First-principles data

compound  space group  system  theory  Ru isomer shift relative to Ru metal [mm/s]  quadrupole coupling eQV_zz at the Ru site [mm/s]  zz component of the Ru electric-field-gradient tensor in its principal axis system [×10²¹ V/m²]  η of the EFG at Ru
TmRu₂Si₂  I4/mmm, no. 139  99Ru Mössbauer spectrum  r2SCAN  -0.28  0.49  6.31  0.00